## Ta$_{3}$BC$_{2}$ (space group I4/mmm, no. 139)
DFT-r2SCAN results
D(E$_{F}$) with spin-orbit interaction: 0.30 per eV per atom
cohesive energy per atom with spin-orbit coupling (SOC): 8.02 eV/atom

## Sr2PtAgAl4 (space group Amm2, #38)
DFT-r2SCAN results
D(E$_{F}$) with spin-orbit interaction: 0.43 per eV per atom

## Ni$_{5}$Pd$_{5}$Pt$_{2}$ (space group C2/m, no. 12)
DFT-r2SCAN results
D(E$_{F}$) with spin-orbit interaction: 1.07 per eV per atom

## MoPt$_{9}$Cu$_{2}$ (space group P4/mmm, no. 123)
DFT-r2SCAN results
D(E$_{F}$) with spin-orbit interaction: 0.97 per eV per atom